| Crystal | Space group | Theory | Remark | Result |
|---|---|---|---|---|
| SnO | #31 | LDA | - | volume of the conventional unit cell 69.27 Å³; number of atoms in the cell 4 |
| NbNCl | #31 | rev-vdW-DF2 | - | volume of the conventional unit cell (Z = 2) 112.9 Å³ |
| YNiAlB | #63 | r²SCAN | - | volume of the conventional unit cell 232.5 Å³; number of atoms in the cell 16 |
| Hf$_6$GeBi$_2$ | #174 | GAM | doubtful: it relaxed to a cell whose proportions differ from the given one's by over 8% | volume of the conventional unit cell (Z = 1) 199.7 Å³ |
| V$_2$SbAsO$_6$ | #146 | r²SCAN | - | volume of the conventional unit cell (hexagonal axes) 438.0 Å³; number of atoms in the cell 30 |
| B2 TiPt | Pm-3m | PBEsol | - | volume of the conventional unit cell 30.91 Å³; number of atoms in the cell 2; volume per atom 15.46 Å³ |
| simple hexagonal Sn | - | r²SCAN | - | volume of the conventional unit cell (1 atom) 27.45 Å³ |
| Y$_3$PdAg$_2$ | #123 | PBEsol | - | volume of the conventional unit cell (Z = 1) 133.4 Å³; volume per atom 22.23 Å³ |
| hexagonal beta-CuCNS | - | LDA | - | volume of the conventional unit cell (8 atoms) 127.6 Å³; volume per atom 15.95 Å³ |
| NbGe32Si31 | P-43m | r²SCANh | - | volume of the conventional unit cell (64 atoms) 1371 Å³; volume per atom 21.42 Å³ |
| RbAgIBr$_6$ | #44 | r²SCAN+rVV10 | - | volume of the conventional unit cell (18 atoms) 622.8 Å³ |
| MgLuCu$_2$ | #225 | SevenNet-l3i5 (machine-learned potential) | - | volume of the conventional unit cell 275.2 Å³; number of formula units Z 4 |
| TiNb$_2$Ge$_6$ | #21 | PET-OMat-S (machine-learned potential) | - | volume of the conventional unit cell (18 atoms) 295.0 Å³ |
| TiVPbC | #164 | r²SCAN | - | volume of the conventional unit cell (8 atoms) 119.8 Å³ |
| sillenite Bi$_{12}$SiO$_{20}$ | - | AM05 | - | volume of the conventional unit cell (66 atoms) 1040 Å³ |
| Y$_3$AlTe$_4$Se$_2$ | #36 | r²SCAN+rVV10 | - | volume of the conventional unit cell 1202 Å³; number of formula units Z 4; volume per atom 30.05 Å³ |
| CsNa$_2$TaS$_4$ | #121 | LDA | - | volume of the conventional unit cell 436.0 Å³; number of formula units Z 2 |
| Au$_3$Mn$_2$ | #139 | PBEsol | not the ground state | volume of the conventional unit cell 159.2 Å³; number of atoms in the cell 10; volume per atom 15.92 Å³ |
| CuAlBr$_4$ | #82 | r²SCAN-L | - | volume of the conventional unit cell 346.2 Å³; number of atoms in the cell 12; volume per atom 28.85 Å³ |
| InGaAlAs$_3$ | #156 | r²SCAN | - | volume of the conventional unit cell (Z = 1) 148.0 Å³ |
| KAuF$_6$ | #166 | LDA | - | volume of the conventional unit cell (hexagonal axes) 320.7 Å³; number of formula units Z 3 |
| UCo$_2$Ga | #194 | r²SCAN | - | volume of the conventional unit cell (8 atoms) 122.9 Å³ |
| BaZnCm$_2$S$_5$ | #140 | r²SCAN | - | volume of the conventional unit cell 828.0 Å³; number of atoms in the cell 36 |
| Ti$_4$Cu$_9$Ag$_3$ | #221 | PBEsol | - | volume of the conventional unit cell (16 atoms) 213.9 Å³ |
| NaTlBaO$_3$ | #15 | r²SCAN+rVV10 | - | volume of the conventional unit cell 384.5 Å³; number of formula units Z 4 |
| Ni2IrZn6 | P-3m1 | r²SCAN | - | volume of the conventional unit cell 115.5 Å³; number of formula units Z 1 |
| α-PbF$_2$ | #62 | HSE06 | - | volume of the conventional unit cell 199.4 Å³; number of atoms in the cell 12 |
| hexagonal CdTe | - | Stillinger-Weber (force field) | - | volume of the conventional unit cell 135.9 Å³; number of atoms in the cell 4; volume per atom 33.98 Å³ |
| Ca$_2$Cu$_3$ | #164 | PET-MAD-S 1.6 (machine-learned potential) | - | volume of the conventional unit cell (5 atoms) 119.6 Å³; volume per atom 23.92 Å³ |
| BaCd$_2$P$_2$ | #164 | r²SCAN+rVV10 | - | volume of the conventional unit cell 126.7 Å³; number of formula units Z 1 |
| YScAuAg | P4mm | PET-OMAD-S (machine-learned potential) | - | volume of the conventional unit cell (4 atoms) 83.16 Å³; volume per atom 20.79 Å³ |
| PtPdNi$_2$ | #160 | PBEsol | - | volume of the conventional unit cell (hexagonal axes) 154.4 Å³; number of atoms in the cell 12; volume per atom 12.87 Å³ |